Computed values

With DFT (r2SCAN), we obtain for Pd3IrMg4 in No. 123 an interband ε2 (0.5 eV) of 51, an interband ε2 (0.75 eV) of 37, an interband ε2 (1 eV) of 29, an interband ε2 (1.25 eV) of 24, an interband ε2 (1.5 eV) of 23 and an interband ε2 (2 eV) of 15.
With DFT (r2SCAN), we obtain for Rh2Mg3Sc3 in No. 189 an interband ε2 (3 eV) of 9.8 and an interband ε2 (5 eV) of 6.2.
Calculations on MnAg3TlSe4 in No. 215 with r2SCAN+rVV10 yield an interband ε2 (0.5 eV) of 7.0, an interband ε2 (0.75 eV) of 5.9, an interband ε2 (1 eV) of 6.7, an interband ε2 (1.25 eV) of 5.4, an interband ε2 (1.5 eV) of 4.4 and an interband ε2 (2 eV) of 3.9.
Calculations on Sn4Au3AgLa2 in No. 115 with DFT (r2SCAN) yield an interband ε2 (0.5 eV) of 40, an interband ε2 (0.75 eV) of 26, an interband ε2 (1 eV) of 23, an interband ε2 (1.25 eV) of 25, an interband ε2 (1.5 eV) of 26 and an interband ε2 (2 eV) of 21.